r2SCAN+rVV10 run on amorphous Sb28Ge13Ga6Te53 (remark: a learned potential made the glass; this method failed its lab check; its conductivities tend to be low) finished: κ_AF(100 K) = 0.152 W m⁻¹ K⁻¹, κ_AF(150 K) = 0.158 W m⁻¹ K⁻¹, κ_AF(200 K) = 0.160 W m⁻¹ K⁻¹, κ_AF(250 K) = 0.162 W m⁻¹ K⁻¹, κ_AF(400 K) = 0.163 W m⁻¹ K⁻¹, κ_AF(500 K) = 0.163 W m⁻¹ K⁻¹
r²SCAN run on orthorhombic CaCoO3 (calcium cobalt oxide) (space group Imma) finished: ρ = 4.76 g cm⁻³, ΔE vs. competing phases = 85 meV/atom, cohesion energy = 5.01 eV atom⁻¹, D(E_F) = 0.29 per eV per atom
GGA-PBEsol run on L12 Fe3Ga, spins up-up-down finished: calculated E_gap = 0.00 eV
r²SCAN run on orthorhombic Zr3Ir2CuZnGa2 (space group Amm2) finished: average imaginary part of the interband relative permittivity (800–2500 nm) = 35